Simulation summary

[r2SCAN+rVV10] rhombohedral Y₈SiAs₃Te₄ in R3̄m: distance to the convex hull = 0.0 meV/atom, cohesive energy per atom = 5.35 eV per atom, DOS at the Fermi level = 0.34 per eV per atom, Sommerfeld constant without mass enhancement = 13.0 mJ/(mol K²), calculated density = 5.72 g/cm³, SOC-corrected formation energy = -1.671 eV per atom
[r²SCAN] orthorhombic ZrPd₅Pt₂ in Pbam: distance to the convex hull = 17 meV/atom, cohesive energy per atom = 5.22 eV per atom, DOS at the Fermi level = 0.70 per eV per atom, Sommerfeld constant without mass enhancement = 13.12 mJ/(mol K²), calculated density = 13.5 g/cm³, SOC-corrected formation energy = -0.515 eV per atom
[r2SCAN+rVV10] orthorhombic Ba₂BiMnTe₅ in Cmc2₁: distance to the convex hull = 51 meV/atom, cohesive energy per atom = 3.66 eV per atom, DOS at the Fermi level = 0.35 per eV per atom, Sommerfeld constant without mass enhancement = 7.38 mJ/(mol K²), calculated density = 6.10 g/cm³, SOC-corrected formation energy = -1.086 eV per atom
[PBEsol+DMFT] cubic LiMoOsAl in F4̄3m, under biaxial strain of +1.2% in the (001) plane: γ = 0.904 mJ/(mol K²)
[r²SCAN] tetragonal Cu₃CoS₄ in I4̄2m: distance to the convex hull = 37 meV/atom, cohesive energy per atom = 3.87 eV per atom, DOS at the Fermi level = 0.75 per eV per atom, Sommerfeld constant without mass enhancement = 14.24 mJ/(mol K²), calculated density = 4.58 g/cm³
[PBEsol+DMFT] Mo3VS8 in P-6m2, +1.5% biaxial strain in the (0001) plane: γ = 12.82 mJ/(mol K²)
[r2SCAN+rVV10] Bi3InS6 in Cmc21: CV at 50 K = 93 J/(mol K), CV at 100 K = 164 J/(mol K), CV at 200 K = 219 J/(mol K), CV at 298 K = 234 J/(mol K), CV at 600 K = 246 J/(mol K), CV at 1000 K = 248 J/(mol K)
[r²SCAN] cubic NiCuZnAl in F4̄3m: distance to the convex hull = 67 meV/atom, cohesive energy per atom = 3.73 eV per atom, DOS at the Fermi level = 0.32 per eV per atom, Sommerfeld constant without mass enhancement = 3.00 mJ/(mol K²), calculated density = 7.35 g/cm³
[GGA-PBEsol] trigonal SrSc₂ZrO₆ in P3̄m1: wavenumber of the lowest-lying optical phonon at the Brillouin zone centre (negative if imaginary) = 64.12 cm⁻¹, mean electronic dielectric constant ε∞ = 4.463, coefficient of linear expansion at room temperature averaged over the three principal axes = 7.911 ×10⁻⁶ K⁻¹, Cp (300 K) = 199.4 J/(mol K), standard entropy at 298.15 K = 207.9 J/(mol K), isotropically averaged refractive index n(λ → ∞) = 2.112
[r2SCAN+rVV10] amorphous Si56Ca44 oxynitride with 31% N (remark: a learned potential made the glass): vibrational entropy at 300 K = 1.91 k_B per atom, zero point energy EZP = 88.4 meV/atom
[r²SCAN] tetragonal TiCo₂Ir in P4/mmm: distance to the convex hull = 77 meV/atom, cohesive energy per atom = 5.72 eV per atom, DOS at the Fermi level = 0.65 per eV per atom, Sommerfeld constant without mass enhancement = 6.08 mJ/(mol K²), calculated density = 11.63 g/cm³, SOC-corrected formation energy = -0.398 eV per atom
[r²SCAN] orthorhombic Ce₂CoRu in Pmmn: distance to the convex hull = 0.0 meV/atom, cohesive energy per atom = 5.09 eV per atom, DOS at the Fermi level = 0.92 per eV per atom, Sommerfeld constant without mass enhancement = 8.68 mJ/(mol K²), calculated density = 8.73 g/cm³